DFT results

LuAlH5F (space group No. 107) / hybrid DFT (HSE06) / volume of the unit cell 218.1 Å³ / number of atoms in the cell 16 / volume per atom 13.63 Å³
IrPtGe2 (space group No. 11) / DFT (PBEsol) / volume of the unit cell 126.1 Å³ / number of atoms in the cell 8 / volume per atom 15.76 Å³
α-AuO2F6 / rVV10 / volume of the unit cell 118.9 Å³ / number of atoms in the cell 9
KAlAs2S5 (space group No. 5) / r2SCAN+rVV10 / volume of the unit cell 475.6 Å³ / number of atoms in the cell 18
LiIrSn2 (space group No. 225) / DFT (r2SCAN) / volume of the unit cell (Z = 4) 280.5 Å³
TiAlO3 (space group R-3) / DFT (r2SCAN) / volume of the unit cell (hexagonal axes, 30 atoms) 285.5 Å³
ZrIrAl (space group Amm2) / DFT (r2SCAN) / volume of the unit cell (24 atoms) 405.4 Å³
CuZnS2 (space group No. 160) / DFT (r2SCAN) / volume of the unit cell (hexagonal axes, 36 atoms) 653.8 Å³
MgCd4Se5 (space group No. 160) / DFT (r2SCAN) / volume of the unit cell (hexagonal axes) 849.8 Å³ / number of formula units Z 3 / volume per atom 28.33 Å³
dizirconium carbide (space group No. 162) / rSCAN / volume of the unit cell (Z = 3) 152.6 Å³
A-type europium(III) oxide / DFT (PBE) / volume of the unit cell (5 atoms) 73.67 Å³
CaTiSiO5 (space group C2/c) / r2SCAN0 / volume of the unit cell (32 atoms) 362.2 Å³
MgHfF6 (space group No. 225) / DFT (r2SCAN) / volume of the unit cell 503.0 Å³ / number of formula units Z 4
CoGeSi (space group P21/m) / DFT (r2SCAN) / volume of the unit cell 80.39 Å³ / number of atoms in the cell 6
ZnHgSSe (space group No. 156) / DFT (PBEsol) / volume of the unit cell 95.60 Å³ / number of formula units Z 1
Cd2Si2PSbAs2 (space group No. 5) / DFT (PBEsol) / volume of the unit cell 388.6 Å³ / number of atoms in the cell 16
MoBSe (space group No. 164) / DFT (r2SCAN) / volume of the unit cell 89.28 Å³ / number of formula units Z 2 / volume per atom 14.88 Å³
TeAsI (space group P63mc) / DFT (LDA) / volume of the unit cell (Z = 2) 179.3 Å³
Sb2STe2 (space group No. 6) / HSE06+D3 / volume of the unit cell 306.9 Å³ / number of atoms in the cell 10 / volume per atom 30.69 Å³
Sn3CdO4 (space group No. 99) / rVV10 / volume of the unit cell (8 atoms) 148.8 Å³
BaSr3Cu2O4Se2 (space group No. 107) / SevenNet-0 (machine-learned potential) / volume of the unit cell 455.4 Å³ / number of formula units Z 2
NaBa3SbS6 (space group No. 167) / r2SCAN+rVV10 / volume of the unit cell (hexagonal axes, Z = 6) 1761 Å³
RbPI6 (space group C2/m) / DFT (PBEsol) / volume of the unit cell 682.3 Å³ / number of formula units Z 2
HfNb2CrC4 (space group No. 12) / DFT (PBEsol) / volume of the unit cell 172.0 Å³ / number of formula units Z 2 / volume per atom 10.75 Å³